* Ba4SbAsO [I4mm]: r²SCAN and r²SCAN+rVV10 static k value 26
* GeSi2As3 [C2/m]: r²SCAN and r²SCAN+rVV10 static k value 11
* Cu3TaTe2Se2 [Cmm2]: r²SCAN and r²SCAN+rVV10 static k value 8
* BiGa2Al(BO3)4 [C2]: r²SCAN static k value 13
* C6H15BrN3NaO3 [P31c]: r²SCAN and r²SCAN+rVV10 static k value 4
* Ca2In2S5 [P-3m1]: r²SCAN+D3(BJ)-ATM (remark: doubtful) static k value 11
* LiRhS2 [P-3m1], sheared by +1.5% between the [0001] and [1-100] axes: r²SCAN+D3(BJ) static k value 16
* CaYCuSeS2 [Cmcm]: r²SCAN static k value 15
* Mg2SiO4 [Cmc21], ε_biax = +2.4% in the (001) plane, all other strains zero: r²SCAN static k value 22; vs measured: unstrained Mg2SiO4 (forsterite, Pnma): static permittivity = 6.22 (298 K)
* CsGaPH [P3m1]: DFT-LDA static k value 11
* Ag5(BF4)2F4 [P-1]: r²SCAN and HSE06 static k value 7
* Fr2LuAgBr6 [Fm-3m], ε = +1.5% along [110], all other strain components zero: r²SCAN static k value 9
* Ba2V2O7 [C2/m]: r²SCAN+D3(BJ) static k value 9; vs measured: Ba2V2O7 (P-1): static permittivity = 7 (ceramic, microwave frequency, sintered at 950 C)
* Th2S3-type Ti2O3 [Pnma]: r²SCAN+U and HSE06 static k value 21; vs measured: Ti2O3 (corundum, R-3c): static permittivity = 45 (approximate)
* BaMgZn2F8 [P-1]: r²SCAN static k value 7
* Mg2CdZn3Se6 [P3m1]: r²SCAN static k value 9